We ran r2SCAN on Sc2NbSi2 (P4/mbm) and found that its G-modulus is 86.9 GPa, its Young's modulus is 209 GPa, its ν is 0.20, its density is 4.38 g/cm3, its bulk modulus of elasticity is 113 GPa and its A^U is 0.34.